crystal & symmetry & system & method & remark & result & observed \\
\hline
ferrous titanate & No. 63 & - & r²SCAN+U shifted to the HSE06 gap & - & refractive index at 589 nm for light polarized along a 1.95; refractive index n along [010] at λ = 589 nm 2.08; real part of the refractive index for E ∥ c at 589 nm 1.97 & FeTiO3 (ilmenite, R-3): refractive index = 2.7 (at 589 nm, in the basal plane) \\
alpha-magnesium sesquicarbide & - & - & r2SCAN & - & frequency of the strongest IR mode 1753 cm^-1; IR intensity of the most intense mode 3019 km/mol; summed IR intensity ΣI_IR 6687 km/mol; maximum polar-mode LO frequency ω$_{LO}$ 1853 cm^-1 & - \\
Na$_{2}$Li$_{3}$TlI$_{6}$ & No. 12 & - & r²SCAN+rVV10 & - & formation enthalpy -1.27 eV per atom & - \\
BaSnGe$_{3}$O$_{9}$ & No. 188 & missing oxygen atom, 6k site at (0.4, 0.27, 0.25), growth conditions most favorable to the defect & r²SCAN with HSE06 band edges & further charges may be stable; The perfect crystal gains by a distortion that a defect or a carrier set off in another calculation, so it is probably unstable at 0 K, and these numbers are for the undistorted form & charge-state +1 formation energy (E$_{F}$ at the VB maximum) -0.91 eV; charge-state 0 formation energy (E$_{F}$ at the VB maximum) 0.61 eV & - \\
TiVF$_{6}$ & No. 148 & - & r²SCAN+U & - & opposite-spin valence band edge below the VBM 4.87 eV; width of the fully spin-polarized energy window above the CBM 0.45 eV & - \\
rhombohedral Ga$_{2}$O$_{3}$(01$\bar{1}$2) deposited on tetragonal Ba$_{4}$As$_{2}$O(001) & - & - & r²SCAN+rVV10 & - & interface separation energy 1.13 J/m²; closest atomic contact across the interface 2.51 angstrom; interface dipole Δ 2.10 eV & - \\
BaVF$_{5}$ & No. 15 & - & r²SCAN+U & - & electron occupation of the 5p subshell per barium atom 5.9; mean energy of the filled barium 5p states measured from the valence band edge -11.56 eV; electron occupation of the 3d subshell per vanadium atom 2.9; mean energy of the filled vanadium 3d states measured from the valence band edge -2.32 eV; electron occupation of the 2p subshell per fluorine atom 5.7; mean energy of the filled fluorine 2p states measured from the valence band edge -4.57 eV & - \\
I41/amd ScVO4(101) on P-4m2 AlGaAs2(112) [zincblende (110)] & - & - & r²SCAN+rVV10 & - & interface separation energy 0.65 J/m²; closest atomic contact across the interface 1.83 angstrom; interface dipole Δ -0.93 eV & - \\
SrGa2Br8 & C2/m & - & r²SCAN+rVV10 & - & average volume per atom 33.7 Å³ per atom & - \\
Ag$_{4}$NiTeO$_{6}$ & No. 2 & - & r²SCAN+U & - & density of states effective mass for electrons 0.30 m_e; N$_{C}$ (300 K) 4.2e+18 cm^-3; energy separation to the next conduction band of the same spin 1.91 eV; spin splitting between the conduction band edges 0.04 eV; hole effective mass 2.9 m_e; m$_{dh}$* 4.2 m_e & - \\
SrPt$_{3}$In$_{2}$ & No. 191 & - & mBEEF & - & formation enthalpy -0.75 eV per atom & - \\
Hf2NbTe6 & C2/m & - & r²SCAN+D3(BJ) & - & bulk modulus K 28 GPa & - \\
PdScF$_{6}$ & No. 2 & - & r2SCAN & - & average net Bader charge per Pd atom 1.70 e; average net Bader charge per Sc atom 2.27 e; average net Bader charge per F atom -0.66 e & - \\
VRu$_{2}$Pd & No. 123 & - & r2SCAN & - & real part of the dielectric function at 633 nm -11; optical dielectric constant (imaginary part, 633 nm) 54 & - \\
Rh$_{2}$ZnGe(111) surface & No. 225 & terminated by Rh over Ge and, on the other side, terminated by Zn over Rh & r2SCAN & - & mean surface excess energy per unit area 1.58 J/m²; mean tensile surface stress τ (in-plane average) 3.0 N/m & - \\
TaIrAu & Imm2 & - & SOGGA & - & DOS within ~0.2 eV of E$_{F}$ 0.491 states/eV per atom; mean Fermi velocity ⟨v$_{F}$⟩ 4.706 10⁵ m/s; free-carrier plasma energy averaged over all directions 4.482 eV; product of resistivity and electron mean free path, averaged over directions 13.24 10⁻¹⁶ Ω m² & - \\